- TiAl4 (121) [I4/m, tetragonal]: r2SCAN surface energy γ 1.19 J m-2
- ulexite (NaCaB5O6(OH)6·5H2O): PBE0, Reuss's bound, as under hydrostatic pressure B0 32 GPa
- K3TiBr7 [Cm, monoclinic]: r2SCAN+rVV10 shifted to the HSE06 gap principal refractive index at 589 nm (axis inclined 30° to c) 2.08, nb(589 nm) 2.16, refractive index at 589 nm in a direction 42° from the a axis 3.21
- V6O13 [C2/m, monoclinic]: r2SCAN+U B0 177 GPa